DFT results

crystal	space group	system	theory	result
Mg2FeTaO6	R3	at 600 K	r²SCAN+U	median heat-carrier MFP 28 nm; median group velocity vg of the heat carriers 3.8 km s⁻¹; median phonon scattering time for heat-carrying modes 6.6 ps
Ca2PdBi2	C2/m	-	r²SCAN+rVV10	bare plasma frequency ωpl 2.96 eV; √⟨v_F²⟩ 4.96 ×10⁵ m/s; ρ0λ product 29.7 ×10⁻¹⁶ Ω m²; min. plasma freq. 1.99 eV; largest intraband plasma frequency 3.38 eV; best-axis ρλ 22.2 ×10⁻¹⁶ Ω m²
SrPd4BiAs2	P4/mmm	-	r²SCAN	interband contribution to ε2 at 3 eV 9.1; interband contribution to ε2 at 5 eV 7.1
Zr5Sb4	P6_3/mcm	-	r²SCAN	unscreened Drude plasma energy 3.12 eV; lowest of the three principal unscreened plasma energies 2.54 eV; lowest plasmon excitation energy 17.80 eV; localized surface plasmon resonance quality factor −ε1/ε2 at 633 nm 0.19; αs (opaque sample) 44 %; visible transmittance T_vis at a film thickness of 10 nm 33 %